Calculated properties

Within r²SCAN, Hg4Mg5ZnS4Te6 [Pm] (remark: doubtful: it includes the strain energy of another functional's geometry) is found to have an energy of mixing from Hg2Zn3S2Te3 and Hg2Mg3S2Te3 in the Cm structure of -8.209 meV/atom.